tetragonal ThZn3Ga (I4mm) by r2SCAN → hull distance 0.0 meV/atom, atomization energy per atom 3.08 eV per atom, density of states at the Fermi energy 0.30 per eV per atom, γ_bare 3.60 mJ/(mol K²), mass density 8.91 g/cm^3, formation energy per atom including spin-orbit coupling -0.447 eV per atom
tetragonal BaSr2SnO (P4/mmm) by r2SCAN+rVV10 → hull distance 28 meV/atom, atomization energy per atom 4.18 eV per atom, density of states at the Fermi energy 0.014 per eV per atom, γ_bare 0.15 mJ/(mol K²), mass density 5.17 g/cm^3, formation energy per atom including spin-orbit coupling -1.693 eV per atom
Cr3Co4Zn (R-3m) by PBEsol+DMFT → Sommerfeld parameter γ 193.76 mJ/(mol K²)
tetragonal RuFe2Al3 (P4/mmm) by PBEsol+DMFT → Sommerfeld parameter γ 30.948 mJ/(mol K²)
BaPdCuIn (R3m) by r2SCAN → hull distance 66 meV/atom, atomization energy per atom 3.56 eV per atom, density of states at the Fermi energy 0.57 per eV per atom, γ_bare 5.40 mJ/(mol K²), mass density 6.80 g/cm^3
Si0.76Ca0.24O0.67N0.73 glass by r2SCAN+rVV10 (remark: a learned potential made the glass) → vibrational entropy S_vib at 300 K 1.64 k_B per atom, vibrational zero-point energy 98.6 meV/atom
tetragonal SrLaCrO4 (I4mm) by r2SCAN+U → isochoric heat capacity CV at T = 50 K 24.5 J/(mol K), isochoric heat capacity CV at T = 100 K 65.8 J/(mol K), isochoric heat capacity CV at T = 200 K 117.6 J/(mol K), isochoric heat capacity CV at T = 298 K 142.1 J/(mol K), isochoric heat capacity CV at T = 600 K 164.5 J/(mol K), isochoric heat capacity CV at T = 1000 K 170.8 J/(mol K)
hexagonal Sc5Al4 (P63/mcm) by r2SCAN → hull distance 50 meV/atom, atomization energy per atom 4.23 eV per atom, density of states at the Fermi energy 0.84 per eV per atom, γ_bare 17.73 mJ/(mol K²), mass density 3.01 g/cm^3